First-principles data

Neutral V_Co in RuCoGaSi (F-43m) (32-site supercell, all Δμ = 0 relative to the elemental phases) was studied in PET-OMat-S (machine-learned potential), where its defect formation enthalpy ΔH_f equals 0.95 eV.

K2CdP2O7 (C2/c) was studied in r2SCAN meta-GGA, where its P a-axis RMS displacement at 298 K equals 0.084 Å, its square root of the b-axis mean-square displacement of P at 298 K equals 0.083 Å, its √⟨u_c²⟩ of P at 298 K equals 0.085 Å, its O a-axis RMS displacement at 298 K equals 0.120 Å, its square root of the b-axis mean-square displacement of O at 298 K equals 0.110 Å and its √⟨u_c²⟩ of O at 298 K equals 0.117 Å.

Zr5Ga2Al (I4/mcm) was studied in r2SCAN meta-GGA, where its bandwidth of spin-wave excitations equals 573 meV.

Within r2SCAN meta-GGA, Ta4FeAs (P4/mcc) is found to have an average volume of tantalum atoms by Bader partitioning of 16.3 Å³, an average volume of iron atoms by Bader partitioning of 14.1 Å³ and an average volume of arsenic atoms by Bader partitioning of 18.2 Å³.

Within HSE06+SOC, valence-band holes in Ba2Mg3H10 (C2/m) is found to have a S at carrier concentration 1e+18 cm⁻³ and T = 900 K of 755 μV/K, a S at carrier concentration 1e+19 cm⁻³ and T = 900 K of 557 μV/K, a S at carrier concentration 1e+20 cm⁻³ and T = 900 K of 358 μV/K and a S at carrier concentration 1e+21 cm⁻³ and T = 900 K of 159 μV/K.

ordered Sn0.25Si0.75 (P-4m2) was studied in GFN1-xTB (tight binding), where its wavenumber of the lowest-lying optical phonon at the Brillouin zone centre (negative if imaginary) equals 73.68 cm⁻¹.

Within the free ion's multiplets, CaCeAlGeO6 (R3) is found to have an effective magnetic moment of the free f ion at 300 K of 2.6 μ_B.

Within r2SCAN+rVV10, CuPd (110)/Hf-terminated SrHfO3 (101) (remark: this method failed a lab check: a work of adhesion's change between two substrates) is found to have a work of separation of 1.49 J/m2, an adhesion energy W_ad (capped at twice the metal's surface energy) of 1.49 J/m2 and a wetting angle θ of 104 deg.

Within r2SCAN+rVV10, Ge(BF4)2 (C2) is found to have a cell volume per atom of 11.6 Å³/atom.

Within r2SCAN meta-GGA, Hf4GeN2 (Cmcm) is found to have a magnitude of e²qQ/h at the N site of 0.850 MHz and a highest N NQR frequency of 0.808 MHz.

Tl2BaTa2O7 (I4/mmm) was studied in r2SCAN meta-GGA, where its hull distance equals 0.0 meV atom⁻¹, its atomization energy per atom equals 6.14 eV atom⁻¹, its mass density equals 9.09 g/cc and its energy of formation including the spin-orbit interaction equals -2.606 eV atom⁻¹.

Cu2CrTi3(PO4)6 (R3) was studied in HSE06 hybrid DFT, where its calculated bandgap E_g for a single spin orientation equals 3.60 eV.